Q: What does r2SCAN meta-GGA give for double perovskite La₂MgGeO₆?
A: The atomic volume is 11.7 Å³/atom.

Q: What does r2SCAN+rVV10 and r2SCAN give for C₂H₄Cl₂Pt [P1̄, #2]?
A: The ⟨ħω_LO⟩ is 29 meV.

Q: What does MACE-MPA-0 (machine-learned potential) give for Co5Ni2Ge4 [P3m1]?
A: The C44 is 50.77 GPa, the ν_H is 0.342, the v_L (polycrystal) is 5.287 km/s, the v_t (polycrystal) is 2.589 km/s and the Θ_D (elastic) is 374.4 K.

Q: What does r2SCAN meta-GGA give for Sr₅CaO₆ (strontium calcium oxide) [C2/m, #12]?
A: The net spin moment is 0.00 μB per atom.

Task: estimate the r2SCAN meta-GGA result for Ni₂PtSi (nickel platinum silicide) [P4/mmm, #123].
Answer: mean Bader basin volume V_Bader of Ni 10.1 Å3, mean Bader basin volume V_Bader of Pt 16.9 Å3 and mean Bader basin volume V_Bader of Si 10.3 Å3

Q: What does r2SCAN meta-GGA give for Cu₂HgO₃ (copper mercury oxide) [Pmmn, #59]?
A: The atomic volume is 12.5 Å³/atom.

Task: estimate the r2SCAN meta-GGA result for CsGaSe₂O₆ [C2/m, #12].
Answer: average Bader charge of Cs 0.91 e, average Bader charge of Ga 2.05 e, average Bader charge of Se 2.04 e and average Bader charge of O -1.17 e

Task: estimate the HSE06 + spin-orbit coupling result for hole-type charge carriers in delafossite ScAgO₂.
Answer: thermoelectric power at 900 K and a carrier density of 1e+18 cm⁻³ 834 μV/K, thermoelectric power at 900 K and a carrier density of 1e+19 cm⁻³ 636 μV/K, thermoelectric power at 900 K and a carrier density of 1e+20 cm⁻³ 438 μV/K and thermoelectric power at 900 K and a carrier density of 1e+21 cm⁻³ 243 μV/K

Task: estimate the r2SCAN meta-GGA result for Hf₆CN [P3̄1c, #163].
Answer: resistivity–mean free path product along the worst axis 24.1 ×10⁻¹⁶ Ω m²

Q: What does r2SCAN meta-GGA give for CaZn7O8 [P3m1]?
A: The electron DOS mass m_de is 0.23 m_0, the N_c at room temperature is 2.8e+18 cm^-3, the energy difference between the first and second conduction bands is 4.10 eV, the effective hole mass is 2.6 m_0, the DOS effective mass m*_DOS (holes) is 4.0 m_0 and the effective valence band density of states (300 K) is 2e+20 cm^-3.

Task: estimate the r2SCAN meta-GGA result for the Li-In compound Li₇In₂ [P3̄m1, #164].
Answer: unscreened plasma frequency 5.53 eV, v_F,rms 6.99 ×10⁵ m/s, bulk resistivity × electron mean free path 12.0 ×10⁻¹⁶ Ω m², lowest Drude plasma frequency 4.92 eV, maximum plasma frequency 5.81 eV and resistivity–mean free path product along the best axis 11.2 ×10⁻¹⁶ Ω m²

Task: estimate the r2SCAN meta-GGA result for CdZn₅SiO₈ [Immm, #71].
Answer: atomic volume 10.6 Å³/atom